DFT-r2SCAN run on Mg2In9Bi (space group P4/mmm) finished: magnitude of e²qQ/h at the Bi site = 179 MHz, highest Bi NQR frequency = 29.9 MHz
HSE06 with spin–orbit coupling run on tetragonal KBa₄Sb₃O (space group I4/mcm, No. 140) finished: intrinsic electrical conductivity divided by the relaxation time at 900 K = 0.0014 ×10¹⁸ per Ω m s
DFT-PBEsol run on rhombohedral Au₂SbSe (space group R-3m, No. 166) finished: formation enthalpy = -0.03 eV/atom
DFT-r2SCAN run on Nb2Cu (space group P4/nmm) finished: electronic density of states at the Fermi level N(E_F) = 0.70 per eV per atom
DFT-r2SCAN run on hexagonal Sc₃Zr (space group P-6m2, No. 187) finished: Sc 3d partial density of states at the Fermi level per eV per Sc atom = 0.68, Zr 4d partial density of states at the Fermi level per eV per Zr atom = 1.07
DFT-HSE06 run on orthorhombic RuIr (space group Pmma, No. 51) finished: calculated energy gap = 0.00 eV
DFT-HSE06 run on monoclinic sodium germanide (NaGe) (space group C2/c, No. 15) finished: calculated energy gap = 1.15 eV
r2SCAN+rVV10 run on monoclinic InTe₅ (space group Cm, No. 8) finished: second-highest principal plasma energy divided by the highest = 0.84, flat-surface absorptance averaged over the solar spectrum = 25 %, luminous transmittance in daylight (200 nm film) = 0.00 %, plasmonic quality factor −ε_1/ε_2 at 555 nm = 1.06, 555 nm reflectivity = 77 %, difference in %R between polarizations (λ = 555 nm) = 6 points